{"compound": "CdIn2Se4", "space_group": "P-42m", "method": "r2SCAN+rVV10", "mean on-site interatomic force constant (IFC) for Cd [N/m]": 92, "mean on-site interatomic force constant (IFC) for In [N/m]": 140, "mean on-site interatomic force constant (IFC) for Se [N/m]": 116}
{"compound": "LaSeO", "space_group": "Cmce", "method": "MACE-MPA-0 (machine-learned potential)", "G_VRH [GPa]": 34.78, "E_VRH [GPa]": 92.06, "ν (Hill average)": 0.324, "isotropic aggregate V_P [km s⁻¹]": 4.646, "polycrystalline transverse sound velocity [km s⁻¹]": 2.373, "θ_D^el [K]": 287.1}
{"compound": "LiNbRb2Te4", "space_group": "Fddd", "method": "r2SCAN+rVV10", "tellurium 5p occupation number per atom": 4.7, "mean energy of the filled tellurium 5p states measured from the valence band edge [eV]": -1.81}
{"compound": "CrN9Ta17", "space_group": "P1", "method": "r²SCAN", "highest magnetic moment on any atom [Bohr magnetons]": 2.19, "magnetisation μ_0M [T]": 0.00, "absolute spin polarisation at the Fermi level [%]": 0.00, "E(lowest non-FM order) − E(FM) [meV per magnetic atom]": -44}
{"compound": "MoBr3Cl", "space_group": "C2/m", "method": "HSE06", "calculated energy band gap [eV]": 0.2}
{"compound": "Br8PuTl3", "space_group": "C222", "method": "r2SCAN+rVV10", "ΔE_f [eV/atom]": -1.1}
{"compound": "TaVW2", "space_group": "F-43m", "method": "r²SCAN", "ΔE_f [eV/atom]": -0.1}
{"compound": "Sc3Pd2Cu", "space_group": "P4/mmm", "method": "r2SCAN+rVV10", "mean density of states in a window of roughly ±0.2 eV centred on E_F [states/eV per atom]": 0.615}
{"compound": "Mo15V", "space_group": "Cmmm", "method": "r²SCAN", "Re(ε) at 633 nm": 0.18, "imaginary relative permittivity (2nk) at 633 nm": 31}
{"compound": "I5SbTl2", "space_group": "C2/m", "method": "r2SCAN+rVV10", "principal EFG component V_zz at the Tl site [×10²¹ V/m²]": 5.15, "Tl-site field-gradient asymmetry parameter": 0.11, "principal EFG component V_zz at the Sb site [×10²¹ V/m²]": 5.27, "Sb-site field-gradient asymmetry parameter": 0.11, "Sb quadrupolar coupling magnitude [MHz]": 69.2, "maximum antimony nuclear quadrupole resonance (NQR) frequency [MHz]": 20.7}
{"compound": "CrPt", "space_group": "Pmma", "system": "at the lattice parameters of VPt", "method": "r²SCAN", "polycrystalline transverse sound velocity [km s⁻¹]": 2.729, "θ_D^el [K]": 375.2}
{"compound": "Hf2TiS6", "space_group": "C2/m", "system": "electrons", "method": "r2SCAN + spin-orbit coupling", "remark": "The undoped crystal's own electrons and holes change the coefficient by 10 μV/K or more up to 10¹⁸ per cm³ at 600 K and up to 10¹⁹ at 900 K, and the second set's often at heavier doping and lower temperature too. Those values, of which some even have their sign reversed, hang on the gap, and on giving electrons and holes the same relaxation time. r2SCAN usually makes a gap too narrow. HSE06 gives these bands a gap of 1.28 eV", "peak relaxation-time-normalized power factor at 300 K [×10¹⁰ W/(m K² s)]": 18, "peak relaxation-time-normalized power factor at 600 K [×10¹⁰ W/(m K² s)]": 39, "peak relaxation-time-normalized power factor at 900 K [×10¹⁰ W/(m K² s)]": 52}
{"compound": "KNbO3", "space_group": "Amm2", "method": "r²SCAN", "electron effective mass along [100] [m₀]": 0.37, "electron effective mass along the c axis [m₀]": 0.76, "conduction-band effective mass along b [m₀]": 0.99}
{"compound": "AlBGaIn3P6", "space_group": "Cm", "method": "r²SCAN", "harmonic mean of the directional hole effective masses [m₀]": 0.282}
{"compound": "P63/mmc cadmium (0001) grown on I-42d silver aluminum sulfide (110)", "method": "r2SCAN+rVV10", "shortest distance across the interface [Å]": 2.63, "interface dipole barrier [eV]": -1.17}
{"compound": "Rb8Tl11", "space_group": "R-3c", "method": "r²SCAN", "incompressibility K [GPa]": 10.5}